Calculated properties

Within PBEsol+DMFT at 600 K, paramagnetic, MnTcO3 [P-1] (double counting: following, kelvin: 600) is found to have a paramagnetic DFT+DMFT gap of 0.5 eV, a maximum single-axis long-lived local moment of the paramagnetic phase from DMFT of 4.8 Bohr magnetons and a maximum DMFT instantaneous local moment √⟨m_z²⟩ of 4.81 Bohr magnetons.
Within PBEsol+DMFT at 600 K, paramagnetic, Li2CrMn2As3 [R-3m] (double counting: following, kelvin: 600) is found to have a paramagnetic DFT+DMFT gap of 0.0 eV, a maximum single-axis long-lived local moment of the paramagnetic phase from DMFT of 4.6 Bohr magnetons and a maximum DMFT instantaneous local moment √⟨m_z²⟩ of 4.62 Bohr magnetons.
CrBr2 (chromium dibromide) [C2/m] (double counting: following, kelvin: 600) was studied in PBEsol+DMFT at 600 K, paramagnetic, where its paramagnetic DFT+DMFT gap equals 1.1 eV, its maximum single-axis long-lived local moment of the paramagnetic phase from DMFT equals 4.0 Bohr magnetons and its maximum DMFT instantaneous local moment √⟨m_z²⟩ equals 4.05 Bohr magnetons.
Within PBEsol+DMFT at 600 K, paramagnetic, FeNa2O3 [C2/m] (double counting: following, kelvin: 600) is found to have a paramagnetic DFT+DMFT gap of 0.8 eV, a maximum single-axis long-lived local moment of the paramagnetic phase from DMFT of 3.9 Bohr magnetons and a maximum DMFT instantaneous local moment √⟨m_z²⟩ of 3.98 Bohr magnetons.
Within PBEsol+DMFT at 600 K, paramagnetic, NaGe2VO6 [C2/c] (double counting: following, kelvin: 600) is found to have a paramagnetic DFT+DMFT gap of 1.6 eV, a maximum single-axis long-lived local moment of the paramagnetic phase from DMFT of 2.0 Bohr magnetons and a maximum DMFT instantaneous local moment √⟨m_z²⟩ of 2.15 Bohr magnetons.
Within PBEsol+DMFT at 600 K, paramagnetic, CaCrO3 [Pnma] (double counting: following, kelvin: 600) is found to have a paramagnetic DFT+DMFT gap of 0.0 eV, a ratio of the DMFT effective mass to the band mass of 3.4, a coefficient of the T-linear electronic heat capacity per formula unit in DMFT of 35.9 mJ/(mol K²), a maximum single-axis long-lived local moment of the paramagnetic phase from DMFT of 1.8 Bohr magnetons and a maximum DMFT instantaneous local moment √⟨m_z²⟩ of 2.30 Bohr magnetons.
FeO6SnSr2 [I4/m] (double counting: following, kelvin: 600) was studied in PBEsol+DMFT at 600 K, paramagnetic, where its paramagnetic DFT+DMFT gap equals 0.5 eV, its maximum single-axis long-lived local moment of the paramagnetic phase from DMFT equals 3.9 Bohr magnetons and its maximum DMFT instantaneous local moment √⟨m_z²⟩ equals 3.98 Bohr magnetons.
As2CoO7 [C2] (double counting: following, kelvin: 600) was studied in PBEsol+DMFT at 600 K, paramagnetic, where its paramagnetic DFT+DMFT gap equals 0.4 eV, its maximum single-axis long-lived local moment of the paramagnetic phase from DMFT equals 1.0 Bohr magnetons and its maximum DMFT instantaneous local moment √⟨m_z²⟩ equals 1.54 Bohr magnetons.
Within PBEsol+DMFT at 600 K, paramagnetic, AlCrMgO4 [Imma] (double counting: following, kelvin: 600) is found to have a paramagnetic DFT+DMFT gap of 2.9 eV, a maximum single-axis long-lived local moment of the paramagnetic phase from DMFT of 2.9 Bohr magnetons and a maximum DMFT instantaneous local moment √⟨m_z²⟩ of 3.07 Bohr magnetons.
Within PBEsol+DMFT at 600 K, paramagnetic, B2MnO4 [Pbcn] (double counting: following, kelvin: 600) is found to have a paramagnetic DFT+DMFT gap of 5.2 eV, a maximum single-axis long-lived local moment of the paramagnetic phase from DMFT of 4.9 Bohr magnetons and a maximum DMFT instantaneous local moment √⟨m_z²⟩ of 4.88 Bohr magnetons.
Mg4MnO5 [I4/m] (double counting: following, kelvin: 600) was studied in PBEsol+DMFT at 600 K, paramagnetic, where its paramagnetic DFT+DMFT gap equals 4.0 eV, its maximum single-axis long-lived local moment of the paramagnetic phase from DMFT equals 4.8 Bohr magnetons and its maximum DMFT instantaneous local moment √⟨m_z²⟩ equals 4.85 Bohr magnetons.
Within PBEsol+DMFT at 600 K, paramagnetic, zircon-type yttrium chromate(V) (double counting: following, kelvin: 600) is found to have a paramagnetic DFT+DMFT gap of 0.0 eV, a maximum single-axis long-lived local moment of the paramagnetic phase from DMFT of 0.9 Bohr magnetons and a maximum DMFT instantaneous local moment √⟨m_z²⟩ of 1.79 Bohr magnetons.
Within PBEsol+DMFT at 600 K, paramagnetic, CoRh2Se4 [Fd-3m] (double counting: following, kelvin: 600) is found to have a paramagnetic DFT+DMFT gap of 0.5 eV, a maximum single-axis long-lived local moment of the paramagnetic phase from DMFT of 2.7 Bohr magnetons and a maximum DMFT instantaneous local moment √⟨m_z²⟩ of 2.82 Bohr magnetons.
Mn2O5S [I4_1/amd] (double counting: following, kelvin: 600) was studied in PBEsol+DMFT at 600 K, paramagnetic, where its paramagnetic DFT+DMFT gap equals 4.2 eV, its maximum single-axis long-lived local moment of the paramagnetic phase from DMFT equals 4.9 Bohr magnetons and its maximum DMFT instantaneous local moment √⟨m_z²⟩ equals 4.87 Bohr magnetons.